First-principles data

r2SCAN+rVV10 run on Ag3TeS3I (R3m, rhombohedral) finished: average atomic basin volume of silver from Bader analysis = 20.7 Å³, average atomic basin volume of tellurium from Bader analysis = 29.6 Å³, average atomic basin volume of sulfur from Bader analysis = 25.3 Å³, average atomic basin volume of iodine from Bader analysis = 40.9 Å³
r2SCAN meta-GGA run on Sc2IrPt (Fm-3m, cubic) finished: average atomic basin volume of scandium from Bader analysis = 9.8 Å³, average atomic basin volume of iridium from Bader analysis = 25.0 Å³, average atomic basin volume of platinum from Bader analysis = 24.1 Å³
r2SCAN meta-GGA run on ZrTiIr (Pnma) finished: average atomic basin volume of zirconium from Bader analysis = 14.8 Å³, average atomic basin volume of titanium from Bader analysis = 10.5 Å³, average atomic basin volume of iridium from Bader analysis = 29.8 Å³
r2SCAN meta-GGA run on PbNb2F11 (Ibam, orthorhombic) finished: average atomic basin volume of lead from Bader analysis = 20.2 Å³, average atomic basin volume of niobium from Bader analysis = 9.4 Å³, average atomic basin volume of fluorine from Bader analysis = 14.7 Å³
r2SCAN meta-GGA run on Hf4SnC2Bi (P-6m2, hexagonal) finished: average atomic basin volume of hafnium from Bader analysis = 13.9 Å³, average atomic basin volume of tin from Bader analysis = 28.3 Å³, average atomic basin volume of carbon from Bader analysis = 14.6 Å³, average atomic basin volume of bismuth from Bader analysis = 28.9 Å³
r2SCAN meta-GGA run on CaAlGe2 (P-3m1, trigonal) finished: average atomic basin volume of calcium from Bader analysis = 14.5 Å³, average atomic basin volume of aluminum from Bader analysis = 8.6 Å³, average atomic basin volume of germanium from Bader analysis = 32.5 Å³
r2SCAN meta-GGA run on Sr2Pd3AuSb4 (P-4m2, tetragonal) finished: average atomic basin volume of strontium from Bader analysis = 19.8 Å³, average atomic basin volume of palladium from Bader analysis = 22.8 Å³, average atomic basin volume of gold from Bader analysis = 25.3 Å³, average atomic basin volume of antimony from Bader analysis = 26.6 Å³
r2SCAN meta-GGA run on CdHfSiO5 (C2/c, monoclinic) finished: average atomic basin volume of cadmium from Bader analysis = 15.6 Å³, average atomic basin volume of hafnium from Bader analysis = 9.8 Å³, average atomic basin volume of silicon from Bader analysis = 2.8 Å³, average atomic basin volume of oxygen from Bader analysis = 14.6 Å³
r2SCAN meta-GGA run on NaAlMo2O8 (C2/c, monoclinic) finished: average atomic basin volume of sodium from Bader analysis = 8.9 Å³, average atomic basin volume of aluminum from Bader analysis = 3.2 Å³, average atomic basin volume of molybdenum from Bader analysis = 10.9 Å³, average atomic basin volume of oxygen from Bader analysis = 16.6 Å³
r2SCAN+U run on KBa2V2F11 (C2/m, monoclinic) finished: average atomic basin volume of potassium from Bader analysis = 23.0 Å³, average atomic basin volume of barium from Bader analysis = 22.5 Å³, average atomic basin volume of vanadium from Bader analysis = 7.6 Å³, average atomic basin volume of fluorine from Bader analysis = 15.3 Å³
r2SCAN meta-GGA run on Ba4IrO6 (R-3c) finished: average atomic basin volume of barium from Bader analysis = 23.7 Å³, average atomic basin volume of iridium from Bader analysis = 12.3 Å³, average atomic basin volume of oxygen from Bader analysis = 14.1 Å³
r2SCAN+rVV10 run on C34H32Cl4CuN6O2 (P-1, triclinic) finished: average atomic basin volume of nitrogen from Bader analysis = 11.2 Å³, average atomic basin volume of hydrogen from Bader analysis = 6.3 Å³, average atomic basin volume of copper from Bader analysis = 12.2 Å³, average atomic basin volume of carbon from Bader analysis = 10.4 Å³, average atomic basin volume of oxygen from Bader analysis = 12.8 Å³, average atomic basin volume of chlorine from Bader analysis = 32.1 Å³
r2SCAN meta-GGA run on Nb3Mo7 (C2/m, monoclinic) finished: average atomic basin volume of niobium from Bader analysis = 14.5 Å³, average atomic basin volume of molybdenum from Bader analysis = 17.0 Å³
r2SCAN+U+rVV10 run on LiTl2MoCl6 (R-3m) finished: average atomic basin volume of lithium from Bader analysis = 3.4 Å³, average atomic basin volume of thallium from Bader analysis = 30.8 Å³, average atomic basin volume of molybdenum from Bader analysis = 13.5 Å³, average atomic basin volume of chlorine from Bader analysis = 27.7 Å³
r2SCAN+rVV10 run on CsCdZnCl5 (C2/c, monoclinic) finished: average atomic basin volume of cesium from Bader analysis = 36.9 Å³, average atomic basin volume of cadmium from Bader analysis = 16.4 Å³, average atomic basin volume of zinc from Bader analysis = 12.6 Å³, average atomic basin volume of chlorine from Bader analysis = 32.4 Å³
r2SCAN meta-GGA run on SrCu2Ga5 (Immm) finished: average atomic basin volume of strontium from Bader analysis = 18.8 Å³, average atomic basin volume of copper from Bader analysis = 15.9 Å³, average atomic basin volume of gallium from Bader analysis = 18.3 Å³